DFT results

Crystal; Space group; Functional; Remark; Net magnetic moment [μB per formula unit]
Cs₃Bi intermetallic; Fm3̄m, cubic; hybrid DFT (HSE06); -; 0.00
silver copper fluoride AgCuF₆; P312, trigonal; LDA+U; -; 0.00
sodium thallium manganese oxide NaTlMnO₂; P2₁/c, monoclinic; PBE+U; -; 0.00
GePb₇S₈; P2₁3, cubic; r2SCAN+rVV10; -; 0.00
Co₂Ni₇PtPd₂ intermetallic; I4mm, tetragonal; DFT (PBEsol); another spin order may be lower; 8.95
Cr₇Ru intermetallic; I4/mmm, tetragonal; LDA (VWN); doubtful: a missing or small moment may come from starting with too little spin, or none; 0.00
Cr2Rh4C; P-3m1; DFT (r2SCAN); -; 0.00
CFe₂SnW; P4/mmm, tetragonal; DFT (PBEsol); another spin order may be lower; 3.44